Computed values

cubic RuCuAl$_6$ (Fm$\bar{3}$m)
functional: HSE03
lowest Γ-point phonon frequency excluding acoustic modes (imaginary reported as negative): 103.7 cm⁻¹

monoclinic Na$_2$MnHf$_2$Se$_6$ (C2/m)
functional: r²SCAN+rVV10
energy above the hull (EAH): 7 meV/atom
cohesive energy of the solid: 4.63 eV atom⁻¹
D$_{calc}$: 5.84 g/cm³
formation energy per atom including spin-orbit coupling: -1.416 eV atom⁻¹

monoclinic CrGa (P2$_1$)
functional: TM
density of states within about 0.2 eV of the Fermi energy: 0.552 states/eV per atom
largest local spin magnetic moment μ$_{spin}$: 2.849 μB

rhombohedral Sc$_3$AlO$_6$ (R$\bar{3}$)
functional: r2SCAN
Pugh ratio (K/G): 2.03
v$_l$: 9.07 km s⁻¹
transverse sound velocity: 4.94 km s⁻¹
Debye sound velocity v$_D$: 5.51 km s⁻¹
Debye characteristic temperature: 739 K
minimum lattice thermal conductivity κ$_{min}$: 2.1 W/m-K

CaMg30VO32 (P4/mmm), at 600 K
functional: r²SCAN+U
cubic force at classical thermal amplitudes (% of harmonic): 17
percentage share of four-phonon interactions in the scattering of heat-conducting phonons: 7

monoclinic Ag$_2$Al$_2$TeSe$_3$ (C2), (001) slab
functional: r²SCAN+rVV10
E$_{vac}$ − E$_{CBM}$ (semilocal DFT): 4.08 eV
surface semilocal ionization energy: 5.76 eV

tetragonal Ba$_2$AgTeO$_6$ (I4/m)
functional: r2SCAN
average on-site IFC (Ag): 161 N/m
average on-site IFC (Ba): 95 N/m
average on-site IFC (Te): 621 N/m
average on-site IFC (O): 158 N/m

BaMg5As4 (P-3m1), C on As's site, site 2d at 1/3 2/3 0.39
functional: HSE06
transition level ε(0/-1) measured from the VBM: 0.01 eV
transition level ε(0/-1) measured down from the CBM: 1.37 eV